compound & symmetry & method & modulus of rigidity [GPa] & elastic modulus [GPa] & Poisson coefficient & ρ$_{calc}$ [g/cm^3] & K [GPa] & A$_U$ \\
\hline
InRuF6 & R-3 & r2SCAN meta-GGA & 25.1 & 60.5 & 0.21 & 5.10 & 30.7 & 4.3 \\